## KRhP4O12 [C2/m, No. 12]
r²SCAN shifted to the HSE06 gap results
refractive index in the long-wavelength limit: 1.60
high-frequency dielectric constant ε∞: 2.58
index of refraction n for 589 nm light: 1.62
birefringence Δn at long wavelengths: 0.054
birefringence at a wavelength of 589 nm: 0.063
Abbe number Vd: 44

## HfV3O9 [Cc, No. 9]
r²SCAN+U results
Curie temperature (Tc): 4.2 K
T_ord (mean field): 6.9 K
Curie-Weiss temperature θCW: 6.9 K
magnon bandwidth W: 6.7 meV
spin-wave stiffness constant D: 15 meV Å²
A_exch: 0.03 pJ/m

## layered LiRhO2 [R-3m]
r²SCAN + SOC results
number density of carriers of each sign without doping at 900 K: 1.8e+16 cm^-3

## Ba3Au2Zn [P4/mmm]
r2SCAN meta-GGA results
DOS at EF: 0.87 per eV per atom